First-principles data

Zr<sub>4</sub>Mn<sub>3</sub>Ir (P2/m) | DFT-r2SCAN | ρλ figure of merit along the worst transport axis: 33.5 ×10⁻¹⁶ Ω m²
Hf<sub>4</sub>N<sub>3</sub>(10-17) surface (R-3m) | DFT-PBEsol | work function: 3.10 eV
La<sub>6</sub>Ru<sub>2</sub>Ir (C2/m) | DFT-r2SCAN | La–Ru nearest-neighbor distance: 2.74 Å | La–Ir nearest-neighbor distance: 2.81 Å
Sc2Ni3 (Immm) | DFT-r2SCAN | DOS at E<sub>F</sub>: 1.08 per eV per atom
La<sub>2</sub>CuGaSe<sub>5</sub> (Cmc2<sub>1</sub>), Mg<sub>La</sub> defect, 4a (0, 0.12, 0) | r²SCAN+rVV10 with HSE06 band edges | acceptor ionization energy (0/-): 0.03 eV | charge-state transition level (0/-) under the CBM: 1.37 eV
Ti4RuPd (P4/mmm) | optPBE-vdW | formation energy: -0.49 eV/atom
Fe<sub>2</sub>PdBr<sub>6</sub>Cl<sub>2</sub> (P-3) | r²SCAN+U+rVV10 shifted to the HSE06 gap | calculated energy difference ΔE (absorption onset minus band gap): 0.28 eV | lowest photon energy with direct absorption coefficient α<sub>dir</sub> ≥ 10 μm⁻¹: 2.39 eV | direct-transition absorption coefficient α(589 nm): 0.00 per μm | ideal solar cell efficiency η (thickness L = 0.5 μm, direct absorption): 13.4 %
YSc<sub>4</sub>S<sub>6</sub> (Cmcm) | DFT-r2SCAN | bulk elastic modulus: 89 GPa